Simulation summary

Within DFT (r2SCAN), Ag₂InGaS₄ in I4̄2m is found to have a cell volume of 366.9 Å³ and a number of formula units Z of 2.
CrSI in F-43m was studied in r2SCAN+rVV10, where its cell volume equals 1227 Å³ and its number of formula units Z equals 16.
Within DFT (r2SCAN), Y₃Re₇In₂ in R3̄m is found to have a cell volume (hexagonal axes) of 685.1 Å³ and a number of formula units Z of 3.
Within MEAM (force field), Al is found to have a cell volume of 66.17 Å³, a number of atoms in the cell of 4 and a volume per atom of 16.54 Å³.
Within r2SCAN+rVV10, K₂OsO₃ in Immm is found to have a cell volume of 204.2 Å³ and a number of formula units Z of 2.
Within hybrid DFT (HSE06), MgScTi₂N in P4/mmm is found to have a cell volume (Z = 1) of 77.55 Å³.
Within DFT (PBE), La₂Au₂SnAs in P6̄m2 is found to have a cell volume (6 atoms) of 153.7 Å³ and a volume per atom of 25.62 Å³.
Within DFT (PBEsol), TaCoAl₂ in I4̄m2 is found to have a cell volume (Z = 2) of 112.7 Å³ and a volume per atom of 14.09 Å³.